- barium magnesium carbonate (#167), vanadium on the magnesium site: HSE06 (+/2+) double donor level above the valence band 0.88 eV, (+/2+) double donor level below the conduction band 5.40 eV, (0/+) donor level above the valence band 3.18 eV, (0/+) donor level below the conduction band 3.10 eV, (-/0) acceptor level above the valence band 5.68 eV, (-/0) acceptor level below the conduction band 0.60 eV